Computed values

According to PBEsol, Ag1 Ca1 Te3 Y1 (Cmcm, No. 63) has a cell volume V of 678.8 Å³ and a number of formula units Z of 4.

At the HSE06 level, Al5 Mn2 Mo1 (I4/mmm, No. 139) (remark: doubtful) shows a volume of the unit cell of 236.4 Å³ and a number of atoms in the cell of 16.

According to LDA, C1 N1 Ta1 V1 (P3m1, No. 156) has a volume of the unit cell (4 atoms) of 38.97 Å³.

At the r2SCAN level, Co1 H5 Hf2 (I4cm, No. 108) shows a conventional cell volume of 257.9 Å³ and a number of formula units Z of 4.